Computed values

DFT (r2SCAN) gives ReMn7Co16Si8 [Fm-3m, No. 225] a mean atomic volume of 11 Å³ per atom.